| formula | symmetry | theory | result |
|---|---|---|---|
| Ba3Ag5 | Cmcm | r2SCAN | unit cell volume 1008 Å³; number of formula units Z 4; volume per atom 31.50 Å³ |
| PbFCl-type BaFI | - | PBEsol | cell volume V (Z = 2) 167.6 Å³ |
| YSc7V8O32 | I-42m | HSE06 | cell volume V 1139 Å³; number of formula units Z 2 |
| In2GaAs3 | Cmc2_1 | PET-OMat-S (machine-learned potential) | unit cell volume 663.3 Å³; number of atoms in the cell 24 |